Simulation summary

Crystal	Symmetry	System	Functional	Remark	Result	measured
C₂₂H₃₂CuF₂N₄O₆	P1̄	-	HSE06	-	maximum absolute local magnetic moment on Cu (atomic-sphere integration) 0.70 Bohr magnetons	-
ditungsten pentoxide	Cmmm	-	r²SCANh	-	formation energy -2.1 eV per atom	W2O5 (phase not stated): formation enthalpy = -1419.2 kJ/mol
BaBiClO₂	Cmcm	holes	HSE06 + SOC	-	thermopower S with 1e+18 carriers/cm³ at 900 K 761 μV/K; thermopower S with 1e+19 carriers/cm³ at 900 K 562 μV/K; thermopower S with 1e+20 carriers/cm³ at 900 K 364 μV/K; thermopower S with 1e+21 carriers/cm³ at 900 K 165 μV/K	-
Cs2RbBr3	P-3m1	-	HSE06	-	average volume per atom 47 Å^3/atom	-
In₂MgRh₃	P4/mmm	-	r2SCAN	metallic, and in good metals electrons carry most of the heat	Pugh's ductility index (B/G) 1.97; longitudinal wave velocity 5.16 km/s; transverse sound velocity 2.84 km/s; average speed of sound 3.16 km/s; T_D 375 K; minimal lattice thermal conductivity (k_min) 0.95 W/(m K)	-
Rb4Y3PuSe8	R-3m	-	HSE06	-	calculated VBM–CBM gap 2.3 eV	-
diyttrium carbide	P6₃/mmc	-	AM05	doubtful: it includes the strain energy of another functional's geometry	relative energy vs. the R3̄m polymorph 36.72 meV per atom	-
BaI₄(1 0 0) surface	P1̄	5.7 Å slab	r²SCAN+D3(BJ)-ATM	-	CBM depth below vacuum 4.6 eV	-